Calculated properties

When Ca6Rh2In [Immm] is calculated with r2SCAN meta-GGA, the volume per atom is 28 Å3/atom.

We ran r2SCAN meta-GGA on monoclinic B3MoV [C2/m] and found that its length of lattice vector a is 18.74 Å, its unit-cell edge length b is 3.100 Å, its c-axis lattice parameter is 6.063 Å, its density is 6.763 g/cc, its average nearest-neighbor distance ⟨dNN⟩ is 1.960 Å and its lattice parameter β (conventional cell) is 90.09 °.

When rhombohedral FeLa2NaO6 [R-3] is calculated with HSE06 hybrid DFT, the volume per atom is 12 Å3/atom.

We ran r2SCAN meta-GGA on orthorhombic BrHg2P3 [Pbcn] and found that its heat of formation is -0.2 eV per atom.